Calculated properties

SnGe3Te4 (Pmn21), (100) surface, ending in SnGeTe2 over Ge2Te2, from the bulk band edges; HSE06; surface IP 4.26 eV